tetragonal Mg2RuY2 (space group I4/mmm), wavelength: 633, thickness: 10 by r2SCAN, for the best-conducting or the mean polarisation → energy of the lowest plasmon for the best-conducting or the mean polarisation 11.89 eV
hexagonal InNiZr (space group P-62m), wavelength: 633, thickness: 10 by r2SCAN+rVV10, for the best-conducting or the mean polarisation → energy of the lowest plasmon for the best-conducting or the mean polarisation 14.32 eV